Compound  Symmetry  Method  Result
monoclinic Sc4SiTe2S  P2/m  DFT (r2SCAN)  energy above hull 20 meV/atom; cohesive energy 4.95 eV/atom; states at Fermi level 0.43 per eV per atom; unenhanced Sommerfeld coefficient 8.16 mJ/(mol K²); density 4.63 g/cm³; formation energy with spin-orbit coupling -1.414 eV/atom
rhombohedral La4N2Br  R-3m  r²SCAN+rVV10  energy above hull 26 meV/atom; cohesive energy 5.43 eV/atom; states at Fermi level 0.50 per eV per atom; unenhanced Sommerfeld coefficient 8.19 mJ/(mol K²); density 6.44 g/cm³
tetragonal Zn2Zr2Hf  P4/mbm  DFT (r2SCAN)  energy above hull 75 meV/atom; cohesive energy 4.32 eV/atom; states at Fermi level 1.23 per eV per atom; unenhanced Sommerfeld coefficient 14.45 mJ/(mol K²); density 8.36 g/cm³; formation energy with spin-orbit coupling -0.186 eV/atom
monoclinic Te3Se4  C2/m  r²SCAN+rVV10  energy above hull 127 meV/atom; cohesive energy 2.51 eV/atom; states at Fermi level 0.29 per eV per atom; unenhanced Sommerfeld coefficient 4.76 mJ/(mol K²); density 5.48 g/cm³; formation energy with spin-orbit coupling 0.112 eV/atom